First-principles data

r²SCAN + SOC gives holes in C6H3KN2O4 [Cc] (remark: The holes are so heavy that they may hop rather than move in bands, which the calculation assumes) a S (900 K, doping 1e+18 cm⁻³) of 806 uV/K, a S (900 K, doping 1e+19 cm⁻³) of 608 uV/K, a S (900 K, doping 1e+20 cm⁻³) of 409 uV/K and a S (900 K, doping 1e+21 cm⁻³) of 207 uV/K.